Computed values

According to DFT (r2SCAN), AgHfB [Cmcm] has a unscreened plasma energy of free electrons of 4.25 eV, a least unscreened plasma energy over polarisations of 2.23 eV, a lowest plasmon of 16.29 eV, a sunlight absorbed by an opaque piece of 48 %, a daylight through a 10 nm film of 29 % and a width of hyperbolic range of 0.20 eV.
According to DFT (r2SCAN), Zr5YN4 [C2/m] has an interband ε2 (3 eV) of 9.4 and an interband ε2 (5 eV) of 5.7.
At the DFT (r2SCAN) level, Al4As3Sb [P-4m2] shows a lowest optical phonon at the zone centre (negative if imaginary) of 70.67 cm⁻¹, a mean lattice thermal conductivity at 300 K of 49.21 W/(m K), a lattice thermal conductivity across the c axis at 300 K of 55.37 W/(m K), a lattice thermal conductivity along the c axis at 300 K of 36.89 W/(m K) and a mean lattice thermal conductivity at 300 K with a single isotope of each element of 49.93 W/(m K).
According to r2SCAN+rVV10, Sn4Se3S [Pmn2_1] has a hole mass (along a) of 0.18 m_e, a hole mass (along b) of 0.32 m_e and a hole mass (along c) of 0.47 m_e.